Task: estimate the r²SCAN result for Hf₃Mn₂Fe₇ [R3̄m] (remark: metallic, and in good metals electrons carry most of the heat).
Answer: B/G ratio 1.65, longitudinal elastic wave velocity (vl) 4.86 km s⁻¹, transverse elastic wave velocity vt 2.82 km s⁻¹, average sound speed v_avg 3.13 km s⁻¹, Debye temperature TD 385 K and κph,min 1.0 W m⁻¹ K⁻¹

Task: estimate the r²SCAN result for SrAsH [R3m].
Answer: B/G ratio 1.57, longitudinal elastic wave velocity (vl) 4.09 km s⁻¹, transverse elastic wave velocity vt 2.40 km s⁻¹, average sound speed v_avg 2.66 km s⁻¹, Debye temperature TD 281 K and κph,min 0.62 W m⁻¹ K⁻¹